According to r²SCAN+rVV10 with HSE06 band edges, F-43m GaN(111)A on Pmn21 AgCd2GaS4(110) has a valence band offset ΔE<sub>v</sub> (positive if lower in AgCd<sub>2</sub>GaS<sub>4</sub>) of -0.0268 eV and a conduction band offset ΔE<sub>c</sub> (positive if lower in AgCd<sub>2</sub>GaS<sub>4</sub>) of 0.751 eV.
At the r²SCAN+rVV10 with HSE06 band edges level, the Pnma Ba<sub>3</sub>GeO(010)/Fd-3m Si(100) interface shows a valence band offset ΔE<sub>v</sub> (positive if lower in Si) of 0.480 eV and a conduction band offset ΔE<sub>c</sub> (positive if lower in Si) of -0.0554 eV.
According to r²SCAN+rVV10 with HSE06 band edges, the P2<sub>1</sub>/c Ca<sub>3</sub>WO<sub>6</sub>(10-1)/P6<sub>3</sub>/m Si<sub>3</sub>N<sub>4</sub>(10-10) interface has a valence band offset ΔE<sub>v</sub> (positive if lower in Si<sub>3</sub>N<sub>4</sub>) of -1.95 eV and a conduction band offset ΔE<sub>c</sub> (positive if lower in Si<sub>3</sub>N<sub>4</sub>) of -3.12 eV.
According to r²SCAN+rVV10 with HSE06 band edges, the P31c Si<sub>3</sub>N<sub>4</sub>(10-10)/Pnma CaSnO<sub>3</sub>(100) interface, coincidence cell 2 has a valence band offset ΔE<sub>v</sub> (positive if lower in CaSnO<sub>3</sub>) of 2.50 eV and a conduction band offset ΔE<sub>c</sub> (positive if lower in CaSnO<sub>3</sub>) of 4.44 eV.
According to r²SCAN+rVV10 with HSE06 band edges, the P2/c YTaO<sub>4</sub>(001)/Fm-3m CdF<sub>2</sub>(110) interface has a valence band offset ΔE<sub>v</sub> (positive if lower in CdF<sub>2</sub>) of 2.00 eV and a conduction band offset ΔE<sub>c</sub> (positive if lower in CdF<sub>2</sub>) of 2.41 eV.
According to r²SCAN+rVV10 with HSE06 band edges, the Pnma CaZrO<sub>3</sub>(010)/I-4 ZnIn<sub>2</sub>Se<sub>4</sub>(100) interface has a valence band offset ΔE<sub>v</sub> (positive if lower in ZnIn<sub>2</sub>Se<sub>4</sub>) of -1.36 eV and a conduction band offset ΔE<sub>c</sub> (positive if lower in ZnIn<sub>2</sub>Se<sub>4</sub>) of 2.46 eV.
At the r²SCAN+rVV10 with HSE06 band edges level, Fm-3m LiBr(100) on I4/mmm K2HgO2(001) shows a valence band offset ΔE<sub>v</sub> (positive if lower in K<sub>2</sub>HgO<sub>2</sub>) of -2.46 eV and a conduction band offset ΔE<sub>c</sub> (positive if lower in K<sub>2</sub>HgO<sub>2</sub>) of 0.391 eV.
At the r²SCAN+rVV10 with HSE06 band edges level, the I-42m Cu<sub>2</sub>ZnSiTe<sub>4</sub>(001)/F-43m InP(100) interface shows a valence band offset ΔE<sub>v</sub> (positive if lower in InP) of -0.137 eV and a conduction band offset ΔE<sub>c</sub> (positive if lower in InP) of -0.640 eV.